Calculated properties

According to r²SCAN+rVV10, Rb4Ce3NpS8 (R-3m) has a magnetic moment of 0.44 μB per atom. According to r²SCAN+rVV10, GeSe3 (P21/m) has a magnetic moment of 0.00 μB per atom. According to r²SCAN, Ca2OBr2 (Pnma) has a magnetic moment of 0.00 μB per atom. At the r²SCAN level, CrMnSb2 (P-3m1) shows a magnetic moment of 1.76 μB per atom. According to r²SCAN+rVV10, TcCl4F (P-1) has a magnetic moment of 0.00 μB per atom. At the r²SCAN+U level, pyroxene NaMnGe2O6 shows a magnetic moment of 0.40 μB per atom. According to r²SCAN+U+rVV10, Mo2NCl8 (P2/c) has a magnetic moment of 0.00 μB per atom. According to r²SCAN, a (1 0 0)-oriented Co5Pt4 surface (I4/mmm) (d_slab = 7.8 Å) has a magnetic moment of 1.31 μB per atom. According to r²SCAN, HfTi2N4 (Fd-3m) has a magnetic moment of 0.00 μB per atom. At the r²SCAN+rVV10 level, YInHfTe5 (P21/c) shows a magnetic moment of 0.00 μB per atom. At the r²SCAN level, VRh3Zn2 (Cmmm) shows a magnetic moment of 0.00 μB per atom. According to r²SCAN+rVV10, Tl2Ac2US6 (C2/m) has a magnetic moment of 0.00 μB per atom. According to r²SCAN+U, K2Sr2NpO6 (C2/m) has a magnetic moment of 0.09 μB per atom. At the r²SCAN+rVV10 level, ScZrP2 (P4/nmm) shows a magnetic moment of 0.00 μB per atom. At the AM05+SOC level, NbRuCoAl (F-43m) shows a magnetic moment of 0.24 μB per atom. At the HSE level, a (1 0 0)-oriented Sc6RuCo surface (I4/mmm) (d_slab = 8.9 Å) shows a magnetic moment of 0.35 μB per atom. According to r²SCAN+rVV10, NbS2 (Cmcm) has a magnetic moment of 0.00 μB per atom. According to r²SCAN, Co2Ge (Pnma) has a magnetic moment of 0.57 μB per atom. According to r²SCAN+U, Eu2Co3O8 (C2/m) has a magnetic moment of 0.00 μB per atom. At the r²SCAN level, MnPt6In (P4/mmm) shows a magnetic moment of 0.59 μB per atom. At the r²SCAN level, Ca2NiRh3Si4 (P-4m2) shows a magnetic moment of 0.00 μB per atom. At the PBEsol+SOC level, PdFeOTe (P4/nmm) (at p = 1.5 GPa) shows a magnetic moment of 0.76 μB per atom. At the HSE level, SrCu2SiTe4 (I-42m) shows a magnetic moment of 0.00 μB per atom. At the r²SCAN+U level, MnIn2O4 (Fd-3m) shows a magnetic moment of 0.00 μB per atom. According to MS-B86bl, Mg2GdNi9 (R-3m) (remark: doubtful) has a magnetic moment of 0.83 μB per atom. At the r²SCAN level, ordered LuI2.5Cl0.5 (C2) shows a magnetic moment of 0.00 μB per atom. According to HSE, Ba24W7SeO48 (Fm-3m) has a magnetic moment of 0.00 μB per atom. According to r²SCAN, Ta6MnAl6 (R-3m) has a magnetic moment of 0.00 μB per atom. At the r²SCAN level, LaMnFeC2 (I-4m2) shows a magnetic moment of 0.54 μB per atom. According to r²SCAN+rVV10, ZnAmCl4 (I41/a) has a magnetic moment of 0.00 μB per atom. According to HSE, Rb2VI3F (Immm) (at the lattice parameters of K2VI3F) has a magnetic moment of 0.43 μB per atom. According to HSE, BaNb2O3(AsO4)2 (R-3c) has a magnetic moment of 0.00 μB per atom.